{"compound": "Ge4Si", "space_group": "C2/m, no. 12", "method": "SevenNet-0 (machine-learned potential)", "unit cell volume [Å³]": 456.4, "number of formula units Z": 4}
{"compound": "Lu2CuMnO6", "space_group": "P2_1/c, no. 14", "method": "r2SCAN+U", "unit cell volume [Å³]": 211.4, "number of atoms in the cell": 20}
{"compound": "MgHgS2", "space_group": "R3m", "method": "PET-OMAD-S (machine-learned potential)", "unit cell volume (hexagonal axes) [Å³]": 286.2, "number of formula units Z": 3, "volume per atom [Å³]": 23.85}
{"compound": "KRhS2", "space_group": "R3m, no. 160", "method": "PET-OMAD-S (machine-learned potential)", "unit cell volume (hexagonal axes, Z = 3) [Å³]": 234.3}
{"compound": "ZnHf2O5", "space_group": "P6_3/mmc, no. 194", "method": "r2SCAN meta-GGA", "unit cell volume [Å³]": 213.9, "number of formula units Z": 2}
{"compound": "Heusler Co2NbGa", "method": "r2SCAN+rVV10", "unit cell volume (Z = 4) [Å³]": 206.1}
{"compound": "VFeNiZn3", "space_group": "I4/mmm, no. 139", "method": "r2SCAN meta-GGA", "remark": "doubtful", "unit cell volume (24 atoms) [Å³]": 306.4}
{"compound": "LiScPb2O6", "space_group": "R3, no. 146", "method": "SevenNet-0+D3(BJ) (machine-learned potential)", "unit cell volume (hexagonal axes) [Å³]": 379.3, "number of atoms in the cell": 30}
{"compound": "Ca2CdWO6", "space_group": "R3, no. 146", "method": "SCAN+rVV10", "unit cell volume (hexagonal axes, Z = 3) [Å³]": 391.5, "volume per atom [Å³]": 13.05}
{"compound": "KSb", "space_group": "P2_1/c, no. 14", "method": "LAK", "unit cell volume (16 atoms) [Å³]": 633.4}
{"compound": "TiPH", "space_group": "F-43m, no. 216", "method": "HSE12", "unit cell volume (Z = 4) [Å³]": 169.3, "volume per atom [Å³]": 14.11}
{"compound": "LiMnNiSi", "space_group": "P4/nmm, no. 129", "method": "r2SCAN meta-GGA", "unit cell volume (8 atoms) [Å³]": 97.12}
{"compound": "Sc4PtNi2In", "space_group": "R-3m", "method": "DFT (PBEsol)", "unit cell volume (hexagonal axes) [Å³]": 418.7, "number of atoms in the cell": 24}
{"compound": "Mg6SnAl", "space_group": "P4/mmm, no. 123", "method": "HSEsol", "unit cell volume [Å³]": 169.7, "number of atoms in the cell": 8}
{"compound": "AlRh2Ni", "space_group": "P4/mmm, no. 123", "method": "DFT (PBEsol)", "unit cell volume (4 atoms) [Å³]": 50.25, "volume per atom [Å³]": 12.56}
{"compound": "BaTe", "space_group": "R3m", "method": "r2SCAN meta-GGA", "unit cell volume (hexagonal axes, 12 atoms) [Å³]": 529.9}
{"compound": "Rb2Zn3F8", "space_group": "R-3m, no. 166", "method": "r2SCAN+rVV10", "unit cell volume (hexagonal axes) [Å³]": 625.2, "number of formula units Z": 3, "volume per atom [Å³]": 16.03}
{"compound": "Cu2PbSeTe2", "space_group": "Cmc21", "method": "DFT (PBEsol)", "unit cell volume [Å³]": 654.8, "number of formula units Z": 4, "volume per atom [Å³]": 27.29}
{"compound": "K4SnPbSe2Te2", "space_group": "Pm, no. 6", "method": "DFT (PBEsol)", "unit cell volume [Å³]": 392.4, "number of atoms in the cell": 10}
{"compound": "ordered In0.5Al0.5Sb", "space_group": "P-4m2, no. 115", "method": "DFT (PBE)", "unit cell volume (4 atoms) [Å³]": 133.4}
{"compound": "ThPd2Ge2", "space_group": "I4/mmm, no. 139", "method": "r2SCAN meta-GGA", "unit cell volume [Å³]": 189.2, "number of formula units Z": 2}
{"compound": "In4GaAs2Bi3", "space_group": "R3m, no. 160", "method": "DFT-LDA", "unit cell volume (hexagonal axes, 30 atoms) [Å³]": 950.4, "volume per atom [Å³]": 31.68}
{"compound": "PdSn3", "space_group": "Pmmn", "method": "MACE-MPA-0 (machine-learned potential)", "unit cell volume [Å³]": 191.4, "number of formula units Z": 2}
{"compound": "TmMnAl3", "space_group": "Pnma", "method": "DFT (PBE)", "unit cell volume (20 atoms) [Å³]": 359.6}